Sc8Se3S4 in C2/m
functional: r²SCAN
ΔE_hull: 71 meV atom⁻¹
atomization energy per atom: 5.27 eV/atom
electronic DOS g(EF): 0.45 per eV per atom
unrenormalized Sommerfeld coefficient γ0: 16.1 mJ/(mol K²)
crystallographic density Dx: 4.07 g/cc

tetragonal Ta₄Ru₅Al in #123
functional: r²SCAN
ΔE_hull: 86 meV atom⁻¹
atomization energy per atom: 7.19 eV/atom
electronic DOS g(EF): 0.61 per eV per atom
unrenormalized Sommerfeld coefficient γ0: 14.3 mJ/(mol K²)
crystallographic density Dx: 13.66 g/cc
ΔHf (incl. SOC): -0.513 eV/atom

tetragonal HoNi₂B₂C in #139
functional: PBEsol+DMFT
electronic specific heat coefficient Cel/T: 7.554 mJ/(mol K²)

TaIrSi in F-43m
functional: DFT-LDA
minimum optical phonon frequency ω_min at the Γ point (imaginary modes negative): 204.8 cm^-1
mean coefficient of linear thermal expansion at room temperature: 4.694 ppm/K
thermodynamic Grüneisen parameter γth at room temperature: 1.501
constant-pressure heat capacity at room temperature: 68.40 J/(mol K)
standard entropy at 298.15 K: 84.45 J/(mol K)
birefringence Δn (ne − no): 0.000

La4SnBiSe2 in P2/m
functional: r2SCAN+rVV10
ΔE_hull: 24 meV atom⁻¹
atomization energy per atom: 5.23 eV/atom
electronic DOS g(EF): 0.32 per eV per atom
unrenormalized Sommerfeld coefficient γ0: 6.00 mJ/(mol K²)
crystallographic density Dx: 6.73 g/cc
ΔHf (incl. SOC): -1.685 eV/atom

hexagonal CaRh₆Si₃As in #187
functional: r2SCAN, quasi-harmonic to first order, at constant pressure, with the electrons' part, if any
heat capacity at constant pressure at room temperature (r2SCAN): 256 J/(mol K)

LaRhPt in P-6m2
functional: r²SCAN
ΔE_hull: 62 meV atom⁻¹
atomization energy per atom: 5.93 eV/atom
electronic DOS g(EF): 0.16 per eV per atom
unrenormalized Sommerfeld coefficient γ0: 1.11 mJ/(mol K²)
crystallographic density Dx: 10.85 g/cc
ΔHf (incl. SOC): -0.896 eV/atom

monoclinic Sr₄RhGa in #15
functional: r²SCAN
ΔE_hull: 92 meV atom⁻¹
atomization energy per atom: 2.83 eV/atom
electronic DOS g(EF): 0.43 per eV per atom
unrenormalized Sommerfeld coefficient γ0: 6.06 mJ/(mol K²)
crystallographic density Dx: 4.16 g/cc

orthorhombic CsCoS₂ in #71, -2.25% (100) biaxial strain, out-of-plane dimension fixed
functional: PBEsol+DMFT
electronic specific heat coefficient Cel/T: 19.092 mJ/(mol K²)

Co2PtTe6 in P-31m
functional: PBEsol+DMFT
electronic specific heat coefficient Cel/T: 12.528 mJ/(mol K²)

Zr2CoSi2 in C2/m
functional: PBEsol+DMFT at 600 K with a fixed double counting
share of the density of states projected onto magnetic ions at the poorer gap edge in dynamical mean-field theory (0 if there is no gap or a wide band sets it): 0.00 %
electronic heat capacity coefficient by DMFT: 9.75 mJ/(mol K²)

monoclinic Y₄PNS₂ in #10
functional: r²SCAN
ΔE_hull: 80 meV atom⁻¹
atomization energy per atom: 5.88 eV/atom
electronic DOS g(EF): 0.29 per eV per atom
unrenormalized Sommerfeld coefficient γ0: 5.44 mJ/(mol K²)
crystallographic density Dx: 4.83 g/cc

LaRh2Al10 in Cmcm
functional: r²SCAN
ΔE_hull: 0.0 meV atom⁻¹
atomization energy per atom: 4.51 eV/atom
electronic DOS g(EF): 0.29 per eV per atom
unrenormalized Sommerfeld coefficient γ0: 9.0 mJ/(mol K²)
crystallographic density Dx: 4.76 g/cc

chalcopyrite CuInS2 in I-42d
functional: r²SCAN
mean coefficient of linear thermal expansion at room temperature: 8.118 ppm/K
thermodynamic Grüneisen parameter γth at room temperature: 1.008
constant-pressure heat capacity at room temperature: 92.24 J/(mol K)
standard entropy at 298.15 K: 133.32 J/(mol K)

tetragonal Sr₂Ag₃ZnGa₄ in #115
functional: r²SCAN
ΔE_hull: 51 meV atom⁻¹
atomization energy per atom: 2.83 eV/atom
electronic DOS g(EF): 0.42 per eV per atom
unrenormalized Sommerfeld coefficient γ0: 9.9 mJ/(mol K²)
crystallographic density Dx: 6.52 g/cc

Ge₁₆Sb₁₆Se₆₈ glass (at.%)
functional: r2SCAN+rVV10
remark: a learned potential made the glass
phonon entropy at room temperature: 5.08 k_B per atom
zero-point vibrational energy (ZPVE): 25.8 meV atom⁻¹